YNiPt4 [R3m] was studied in DFT-r2SCAN, where its magnetic moment equals 0.00 μB per formula unit.

Ni6CuAu5 [Pmm2] was studied in DFT (LDA) (remark: doubtful; another spin order may be lower), where its magnetic moment equals 1.66 μB per formula unit.

Within DFT-r2SCAN, VMoC [Pnma] is found to have a magnetic moment of 0.00 μB per formula unit.

Within DFT-r2SCAN, Fe2IrAl3 [P4/mmm] (remark: other calculations of this phase find no net moment) is found to have a magnetic moment of 1.32 μB per formula unit.

Within PBE+U, glaserite-type K3ScV2O8 is found to have a magnetic moment of 0.00 μB per formula unit.

Within r2SCAN+rVV10, K2PtBr6 [I4/m] is found to have a magnetic moment of 0.00 μB per formula unit.

Within HSEsol, K2LiAlP2 [P-4m2] is found to have a magnetic moment of 0.00 μB per formula unit.

ScCoIr2Ga4 [R-3m] was studied in DFT-r2SCAN, where its magnetic moment equals 0.00 μB per formula unit.

Within r2SCAN+rVV10, LaTb2Se4 [Cmcm] (remark: 4f moments left out) is found to have a magnetic moment of 0.00 μB per formula unit.

Mg2VO3 [C2/m] was studied in DFT-HSE06, where its magnetic moment equals 0.00 μB per formula unit.

MgV2O5 [Cmcm] was studied in vdW-DF-cx (remark: other calculations of this phase find no net moment), where its magnetic moment equals 2.0 μB per formula unit.

YO [Fm-3m] was studied in DFT-r2SCAN, where its magnetic moment equals 0.00 μB per formula unit.

NaMoSi2O6 [I41/acd] was studied in DFT-r2SCAN, where its magnetic moment equals 0.00 μB per formula unit.

HgZnSi2P4 [I-4] was studied in DFT-r2SCAN, where its magnetic moment equals 0.00 μB per formula unit.

Within DFT (LDA), ReCoIn [I4mm] is found to have a magnetic moment of 0.00 μB per formula unit.

Within DFT-PBEsol, Ru5CoAl4 [P4/mmm] (remark: another spin order may be lower) is found to have a magnetic moment of 1.46 μB per formula unit.

Within r2SCAN+SOC, Co3PtN [Pm-3m] is found to have a magnetic moment of 5.53 μB per formula unit.

Within DFT-r2SCAN, Ba4Fe [Pm-3m] (remark: another spin order may be lower) is found to have a magnetic moment of 2.24 μB per formula unit.

Within DFT-r2SCAN, La3ThSi8 [P-4m2] is found to have a magnetic moment of 0.00 μB per formula unit.

Fe2GaTe [P-62m] was studied in DFT-r2SCAN, where its magnetic moment equals 0.00 μB per formula unit.

LiZrCl4 [P2/m] was studied in r2SCAN+rVV10, where its magnetic moment equals 0.2 μB per formula unit.

MgTiO2 [P63/mmc] was studied in DFT-r2SCAN, where its magnetic moment equals 0.00 μB per formula unit.

Within DFT-r2SCAN, NaCl-type SnSb is found to have a magnetic moment of 0.00 μB per formula unit.

Within DFT-r2SCAN, Y3Cu2AuTe6 [P31m] is found to have a magnetic moment of 0.00 μB per formula unit.